Computed values

Task: estimate the r2SCAN meta-GGA result for BiSc3O6 in No. 148.
Answer: volume per atom 13.8 Å^3/atom

Q: What does GW (G₀W₀@r2SCAN) give for BiSe2 in No. 12?
A: The computed VBM–CBM gap is 1.25 eV.

Q: What does HSE06 with spin–orbit coupling give for electrons in Li2In2SiS6 in Cc?
A: The (S²σ/τ)_max at T = 300 K is 2.5 ×10¹⁰ W/(m K² s), the (S²σ/τ)_max at T = 600 K is 6.8 ×10¹⁰ W/(m K² s) and the (S²σ/τ)_max at T = 900 K is 11 ×10¹⁰ W/(m K² s).

Q: What does r2SCAN meta-GGA give for a neutral copper monovacancy (V_Cu) in Ba2SrCu3F14 in No. 15 (4a site (0, 0, 0), Cu-rich conditions)?
A: The formation energy before geometry optimization is 7.18 eV.

Task: estimate the r2SCAN+rVV10 result for C8H7KO2Se in No. 14.
Answer: electron mass 15° off the a-axis 14 m_e, electron effective mass along the b axis 23 m_e and electron effective mass at 15° from the normal to the ab plane 44 m_e

Task: estimate the r2SCAN+rVV10 result for C24H22Na2O12P4 in No. 2.
Answer: elastic stiffness C45 3.9 GPa, elastic stiffness C46 -1.6 GPa and elastic stiffness C56 -2.5 GPa

Q: What does r2SCAN meta-GGA give for MgBe2N2 in No. 164 (T/K = 300)?
A: The median mean free path Λ of thermal energy carriers is 39 nm, the median heat-carrier speed is 6.9 km s⁻¹ and the κ-weighted median phonon relaxation time is 5.0 ps.

Q: What does r2SCAN+rVV10 give for Mg2ScS3 (10-13) in No. 194?
A: The surface energy γ is 1.17 J/m2.

Q: What does HSE06 hybrid DFT give for ScSbO4 in No. 88?
A: The wavenumber of the lowest-lying optical phonon at the Brillouin zone centre (negative if imaginary) is -81.68 cm^-1.

Task: estimate the PET-OMat-S (machine-learned potential) result for CuNiGe3O8 in Cm (-2.25% biaxial strain in the (100) plane, other dimensions held).
Answer: wavenumber of the lowest-lying optical phonon at the Brillouin zone centre (negative if imaginary) 148.9 cm^-1

Q: What does r2SCAN+rVV10 shifted to the HSE06 gap give for BaSrTiS4 in No. 11?
A: The refractive index n for 589 nm light polarised at 23° to the c axis is 2.42, the b-axis refractive index at 589 nm is 2.43 and the index of refraction at 41° to the a-axis for a wavelength of 589 nm is 2.45.

Q: What does HSE06 with spin–orbit coupling give for InSbSe4 in No. 10?
A: The σ/τ (undoped, best-conducting axis, 300 K) is 0.35 ×10¹⁸ per Ω m s, the σ/τ (undoped, best-conducting axis, 600 K) is 2.5 ×10¹⁸ per Ω m s, the σ/τ (undoped, best-conducting axis, 900 K) is 5.6 ×10¹⁸ per Ω m s, the electrical conductivity divided by relaxation time (undoped, second-best conducting axis, 300 K) is 0.25 ×10¹⁸ per Ω m s, the electrical conductivity divided by relaxation time (undoped, second-best conducting axis, 600 K) is 2.0 ×10¹⁸ per Ω m s and the electrical conductivity divided by relaxation time (undoped, second-best conducting axis, 900 K) is 5.6 ×10¹⁸ per Ω m s.

Task: estimate the RPA+ on HSE06's orbitals result for helium diffusing interstitially in zinc-blende GaP (q=0).
Answer: 3D migration barrier 0.78 eV

Q: What does WC give for MoRh3Pt4 in No. 139 (remark: doubtful: it includes the strain energy of another functional's geometry)?
A: The heat of formation is -0.15 eV/atom.

Q: What does r2SCAN meta-GGA give for Ag4ZnAl3 in I4/mmm?
A: The bulk modulus B0 is 101 GPa.

Q: What does r2SCAN meta-GGA give for PbGe7SeTe7 in No. 8 (-3% uniaxial deformation along [100]) (remark: doubtful: the cell's symmetry or starting geometry may have kept it from a lower structure)?
A: The b-axis length is 4.152 Å, the c-axis lattice parameter is 15.68 Å, the crystallographic density Dx is 6.047 g/cc, the shortest bond length from Pb to its first coordination sphere is 3.035 Å, the d_max from Pb to its first coordination shell is 3.440 Å and the avg. transverse strain εT is 2.287 %.

Q: What does a dielectric-dependent hybrid with spin–orbit coupling give for the BiGaxSc1−xO3 (x = 0.75)/LaxY1−xScO3 (x = 0.5) heterojunction, pseudomorphic on KNbO3(001) (remark: this method failed a lab check: barrier for electrons)?
A: The ΔEc (La0.5Y0.5ScO3 relative to BiGa0.75Sc0.25O3) is 2.12 eV.

Q: What does r2SCAN shifted to the HSE06 gap give for SrPdO3 in No. 186?
A: The ordinary index no at 589 nm (E ⊥ c) is 2.30 and the nc(589 nm) is 2.63.

Q: What does GGA-PBEsol give for Re5RuB2 in No. 38?
A: The heat of formation is -0.21 eV/atom.

Task: estimate the r2SCAN+rVV10 result for C10H8N4O2 in No. 14.
Answer: heat of formation -0.01 eV/atom

Q: What does r2SCAN meta-GGA give for RbWF6 in No. 148?
A: The volume per atom is 16.0 Å^3/atom.

Task: estimate the r2SCAN meta-GGA result for Sr2AuP in No. 225 (remark: without LO-TO splitting).
Answer: top zone-centre optical mode 152 cm^-1

Q: What does HSE06 hybrid DFT give for Ag3SbO4 in P-43n (+2% uniaxial strain along [110]) (remark: doubtful)?
A: The computed minimum direct band gap is 0.849 eV.

Q: What does r2SCAN meta-GGA give for ScGe in I41/amd?
A: The Sc 3d partial density of states at the Fermi level per eV per Sc atom is 1.14, the Ge 4s partial density of states at the Fermi level per eV per Ge atom is 0.011 and the Ge 4p partial density of states at the Fermi level per eV per Ge atom is 0.27.

Task: estimate the r2SCAN with HSE06's shift result for non-crystalline (ZrO2)0.663(La2O3)0.143(HfO2)0.194 (remark: a learned potential made the glass).
Answer: computed Tauc gap 5.176 eV and refractive index at 633 nm 2.127

Task: estimate the r2SCAN meta-GGA result for MgPd2Ga5 in Immm.
Answer: imaginary dielectric function ε2 (interband only) at 3 eV 13 and imaginary dielectric function ε2 (interband only) at 5 eV 7.1

Q: What does r2SCAN meta-GGA give for ZrNiPtIn in No. 216?
A: The modulus of rigidity (G) is 36.2 GPa, the modulus of elasticity is 101 GPa, the ν is 0.40, the crystallographic density Dx is 11.3 g/cc, the bulk modulus (K) is 164 GPa and the elastic anisotropy (universal index) is 2.0.

Q: What does r2SCAN meta-GGA give for the InAlP2 (001)–MgB2 interface?
A: The γ_int is 0.34 J/m2.

Q: What does PBE0 give for an aluminum-for-silicon substitution complexed with a hafnium-for-silicon substitution (Al_Si–Hf_Si) in β-Si3N4 (remark: some electrons of Al_Si–Hf_Si(-2) may be the host's own; some electrons of Al_Si–Hf_Si(-3) may be the host's own)?
A: The (3-/2-) defect level above the top of the valence band is 5.74 eV.

Task: estimate the r2SCAN with HSE06 band edges result for a fluorine-for-oxygen substitution (F_O) in tetragonal scheelite BiVO4 (remark: further charges may be stable).
Answer: N_unpaired (q = +1) 0.00 and N_unpaired (q = 0) 1

Task: estimate the r2SCAN+rVV10 result for a CaCO3 (10-14)/Si2N2O (110) junction.
Answer: separation work 1.61 J/m2, smallest cross-interface atomic separation 1.73 Å and interface dipole Δ -1.66 eV

Task: estimate the PBEsol+DMFT at 600 K with a fixed double counting result for LaCoC in No. 131 (double counting: fixed, bands: pbesol, kelvin: 600).
Answer: minimum of the magnetic-ion character at the VBM and at the CBM (DMFT, 0 if gapless or if the gap is set by a wide band) 0.00 %